First-principles data

crystal; space group; case; theory; result; observed
Pt2MnSc; No. 47; -; r²SCAN; volume 16.3 Å³/atom; -
Mg2CuGa; P21/m; -; r²SCAN; elastic constant (C46) 8.7 GPa; -
RhAuS2; No. 166; -; r²SCAN; "shear modulus 36.4 GPa; Young's modulus 98.8 GPa; Poisson ratio 0.36; density 7.96 g/cm³; hydrostatic bulk modulus 107 GPa; universal anisotropy index 2.0"; -
cubic Rb2O(111) covered by hexagonal WS2(0001); -; -; r2SCAN+rVV10; "work of separation 0.360 J/m²; shortest distance across 3.32 Å; interface dipole 2.63 eV"; -
ZrCa11C24; No. 12; -; r2SCANh; volume 15.7 Å³/atom; -
Pd6Au2Si; Amm2; -; r²SCAN; "electrons per atom (filled shells, Pd 4d) 9.4; band centre from the Fermi level (filled shells, Pd 4d) -2.69 eV; electrons per atom (filled shells, Au 5d) 9.7; band centre from the Fermi level (filled shells, Au 5d) -4.04 eV; electrons per atom (filled shells, Si 3p) 2.5; band centre from the Fermi level (filled shells, Si 3p) -5.17 eV"; -
SnGaAu5; No. 123; -; r²SCAN; states at Fermi level with spin-orbit coupling 0.36 per eV per atom; -
2H-tungsten(IV) selenide; -; Ta_W–N_Se; HSE06; "binding energy (positive if they attract) (N_Se(0) + Ta_W(-1) + h⁺ → N_Se–Ta_W(0)) 0.41 eV; binding energy (positive if they attract) (N_Se(0) + Ta_W(-1) → N_Se–Ta_W(-1)) 0.06 eV; binding energy (positive if they attract) (N_Se(-1) + Ta_W(-1) → N_Se–Ta_W(-2)) -0.44 eV"; -
hcp iridium; No. 194; -; r²SCAN; bulk modulus 376 GPa; Ir (fcc, Fm-3m): bulk modulus = 355 GPa (300 K)
Zr2HfCa3N6; No. 12; -; r²SCAN; static dielectric constant 71.6; -
Ca3SeS2; No. 71; -; r²SCAN; "hole Frohlich coupling 1.82; hole polaron binding 73 meV; hole polaron mass 0.89 m_e; mean longitudinal polar phonon 39 meV"; -
ordered Hf0.5Ti0.5GeO4; No. 44; +1.5% biaxial strain in the (001) plane, other dimensions held; PBEsol; mean in-plane stress, positive in tension 6.439 GPa; -
ZrSc2Cs2Se6; No. 12; -; r2SCAN+rVV10; "mean Bader charge (Cs) 0.80 e; mean Bader charge (Sc) 1.81 e; mean Bader charge (Zr) 2.09 e; mean Bader charge (Se) -1.22 e"; -
Ga2Ni9Sb; No. 123; -; r²SCAN; "electrons per atom (filled shells, Sb 5s) 1.6; band centre from the Fermi level (filled shells, Sb 5s) -10.91 eV; electrons per atom (filled shells, Sb 5p) 3.5; band centre from the Fermi level (filled shells, Sb 5p) -5.49 eV"; -
ULa3Cs4Se8; No. 166; -; r2SCAN+rVV10; hole mass (in the ab plane) 46 m_e; -
Cd2Pd2MgBa; No. 164; on the lattice of BaMgPd2Zn2; HSE06; lowest optical phonon at the zone centre (negative if imaginary) 33.96 cm⁻¹; -